GGA-PBEsol predicts that cubic AlN (aluminum nitride) in No. 225 has a unit cell volume of 66.18 Å³ and a number of formula units Z of 4.
GGA-PBEsol predicts that tetragonal Cd1 K2 O2 in No. 139 has a unit cell volume of 210.7 Å³, a number of formula units Z of 2 and a volume per atom of 21.07 Å³.
r²SCAN gives trigonal Cd1 F6 Rh1 in No. 163 a unit cell volume of 217.4 Å³, a number of atoms in the cell of 16 and a volume per atom of 13.59 Å³.
GGA-PBEsol gives rhombohedral Al1 In1 O3 in No. 146 a unit cell volume (hexagonal axes, Z = 6) of 336.4 Å³.
r2SCAN+rVV10 gives LiMgPO4 in Pnma a unit cell volume of 275.8 Å³ and a number of formula units Z of 4.
r²SCAN predicts that V7W6 in R-3m has a unit cell volume (hexagonal axes, 39 atoms) of 565.3 Å³.
AM05 predicts that Y3Au2Zn in P4/mmm has a unit cell volume of 133.0 Å³ and a number of formula units Z of 1.
r2SCAN+U gives monoclinic Ca2 Mo1 O6 Y1 in No. 12 a unit cell volume of 263.2 Å³ and a number of atoms in the cell of 20.
r²SCAN predicts that AgCuPdSb in F-43m has a unit cell volume (16 atoms) of 268.9 Å³.
rev-vdW-DF2 predicts that trigonal Hf1 S8 Sn3 in No. 164 has a unit cell volume (Z = 1) of 276.6 Å³.
r²SCAN gives orthorhombic B7 Fe1 Y3 in No. 63 a unit cell volume (Z = 4) of 499.4 Å³.
GGA-PBEsol predicts that monoclinic Bi1 In1 S2 in No. 12 has a unit cell volume (16 atoms) of 406.6 Å³ and a volume per atom of 25.41 Å³.
r²SCAN gives rhombohedral Co7 Mo3 Nb2 Ta1 in No. 160 (remark: doubtful) a unit cell volume (hexagonal axes) of 521.9 Å³, a number of formula units Z of 3 and a volume per atom of 13.38 Å³.
GFN1-xTB (tight binding) gives monoclinic Hf1 O8 Ti3 in No. 12 a unit cell volume of 232.7 Å³ and a number of formula units Z of 2.
r2SCAN+rVV10 gives monoclinic Au3 Ba3 Zn1 in No. 12 a unit cell volume (Z = 4) of 853.7 Å³.
GGA-PBEsol predicts that rhombohedral Ni3Se2 in R32 has a unit cell volume (hexagonal axes, Z = 3) of 217.4 Å³.
r²SCAN gives Sr2CuAuO4 in P4/mmm a unit cell volume of 120.6 Å³ and a number of atoms in the cell of 8.
r2SCAN+D3(BJ)-ATM gives monoclinic Ca1 Ge1 O8 P2 in No. 12 a unit cell volume of 273.3 Å³, a number of atoms in the cell of 24 and a volume per atom of 11.39 Å³.
HSE predicts that CdZnTe2 in Pmc21 has a unit cell volume (8 atoms) of 256.6 Å³ and a volume per atom of 32.08 Å³.
r2SCAN0 gives empressite (AgTe) a unit cell volume (32 atoms) of 857.6 Å³.
HSEsol predicts that cubic Cs2 I6 Mn1 Sr1 in No. 225 has a unit cell volume (40 atoms) of 1758 Å³.
GGA-PBEsol gives triclinic Hf1 Mo2 O12 Ti1 Zr2 in No. 1 a unit cell volume of 193.4 Å³ and a number of formula units Z of 1.
GGA-PBEsol gives orthorhombic AlO(OH) (aluminium oxyhydroxide) in No. 31 a unit cell volume of 56.16 Å³, a number of formula units Z of 2 and a volume per atom of 7.020 Å³.
r²SCAN predicts that Cu2BeSiS4 in I-42m has a unit cell volume of 265.4 Å³ and a number of formula units Z of 2.
MACE-MPA-0 (machine-learned potential) gives orthorhombic Co1 Mn1 Ni1 Pd1 in No. 25 a unit cell volume (4 atoms) of 51.64 Å³ and a volume per atom of 12.91 Å³.
r2SCAN+rVV10 predicts that triclinic As1 F6 O2 P1 in No. 2 has a unit cell volume (20 atoms) of 249.8 Å³.
r²SCAN gives monoclinic Ba1 Cu1 Mn1 O3 in No. 15 a unit cell volume of 369.4 Å³, a number of atoms in the cell of 24 and a volume per atom of 15.39 Å³.
vdW-DF2 predicts that hexagonal UB2 (uranium diboride) in No. 191 has a unit cell volume (3 atoms) of 36.00 Å³ and a volume per atom of 12.00 Å³.
GGA-PBEsol predicts that orthorhombic Ir3 Si4 Zr2 in No. 64 has a unit cell volume of 539.6 Å³, a number of atoms in the cell of 36 and a volume per atom of 14.99 Å³.
r²SCAN gives monoclinic Ge1 N8 Si4 Zr1 in No. 6 a unit cell volume of 164.7 Å³ and a number of formula units Z of 1.
r2SCAN+D3(BJ) predicts that rhombohedral ZrBr2 (zirconium dibromide) in No. 148 has a unit cell volume (hexagonal axes) of 1474 Å³ and a number of formula units Z of 18.
GGA-PBEsol gives ilmenite-type cadmium metagermanate a unit cell volume (hexagonal axes) of 340.3 Å³ and a number of atoms in the cell of 30.